AlAg in R-3m | DFT-PBEsol | DOS within ~0.2 eV of E<sub>F</sub>: 0.321 states/eV per atom | Fermi velocity averaged over the Fermi surface: 10.03 10⁵ m/s | Drude plasma energy ħω_p averaged over directions: 8.079 eV | intraband plasma frequency ω<sub>p</sub> (E ∥ ab): 8.510 eV | intraband plasma energy for polarisation parallel to the c axis: 7.139 eV | product of resistivity and electron mean free path, averaged over directions: 8.467 10⁻¹⁶ Ω m²
CuTlTe2 in I-42d | DFT (LDA) | DOS within ~0.2 eV of E<sub>F</sub>: 0.133 states/eV per atom
Ti2CGe MAX phase in P63/mmc, at 6 GPa | DFT-PBEsol (remark: doubtful) | DOS within ~0.2 eV of E<sub>F</sub>: 0.375 states/eV per atom
face-centered cubic lead, P = 4 GPa | r2SCAN+rVV10 | DOS within ~0.2 eV of E<sub>F</sub>: 0.447 states/eV per atom | Fermi velocity averaged over the Fermi surface: 15.79 10⁵ m/s